{"formula": "BaRh2B2", "sg": "I4/mmm", "xc": "phonons alone in r2SCAN, at 300 K", "electron MFP at 300 K (r²SCAN, incl. SOC correction if any) [nm]": 12.5, "intrinsic (phonon-limited) resistivity ρe-ph at T = 300 K (r²SCAN plus SOC correction, if any) [μΩ-cm]": 24.94}
{"formula": "La2Pd4GaGe3", "sg": "P-4m2", "xc": "phonons alone in r2SCAN, at 300 K", "electron MFP at 300 K (r²SCAN, incl. SOC correction if any) [nm]": 3.1, "resistivity due to electron-phonon scattering at 300 K [μΩ-cm]": 52.22}
{"formula": "PtTe", "sg": "R3̄m", "xc": "the Boltzmann equation for a metal (on r2SCAN's electron-phonon coupling, with PBEsol's spin-orbit correction)", "electron MFP at 300 K (r²SCAN, incl. SOC correction if any) [nm]": 8.8, "intrinsic (phonon-limited) resistivity ρe-ph at T = 300 K (r²SCAN plus SOC correction, if any) [μΩ-cm]": 15.39, "ρ(300 K) for 8 nm × 8 nm wire (r2SCAN, SOC-corrected where applicable) [μΩ-cm]": 24.9, "electron momentum relaxation time at 300 K (Drude model) [fs]": 10.8, "maximum-to-minimum directional resistivity ratio from r2SCAN with any spin-orbit coupling correction": 2.41, "ρph(300 K) along the best-conducting direction (r2SCAN, SOC-corrected where applicable) [μΩ-cm]": 12.39}
{"formula": "Sc₄SbS₃", "sg": "P6₃/mmc", "xc": "the Boltzmann equation for a metal (on r2SCAN's electron-phonon coupling, with PBEsol's spin-orbit correction)", "electron MFP at 300 K (r²SCAN, incl. SOC correction if any) [nm]": 2.7, "intrinsic (phonon-limited) resistivity ρe-ph at T = 300 K (r²SCAN plus SOC correction, if any) [μΩ-cm]": 64.92, "ρ(300 K) for 8 nm × 8 nm wire (r2SCAN, SOC-corrected where applicable) [μΩ-cm]": 56.5, "electron transport relaxation time τtr at 300 K (Drude model, r2SCAN, incl. any SOC correction) [fs]": 6.4, "electrical resistivity anisotropy ratio (max/min)": 6.49, "electron-phonon resistivity at 300 K along the direction of highest conductivity [μΩ-cm]": 46.62}